formula	symmetry	theory	density [g/cm³]	energy above competing phases [meV/atom]	cohesive energy [eV/atom]
monoclinic CrNaF3	#15	r2SCAN	3.35	97	4.24